First-principles data

Crystal	Symmetry	Theory	Spectral position of the reflectivity minimum [nm]	Reflectivity at the dip [%]
Zr$_4$CTe$_5$	C2/m	r2SCAN+rVV10	420	35
BaPd$_4$BiP$_2$	P4/mmm	DFT-r2SCAN	480	39
TmMgGa	P-62m	DFT-r2SCAN	400	54
ZrRuSn	P4/nmm	DFT-r2SCAN	450	46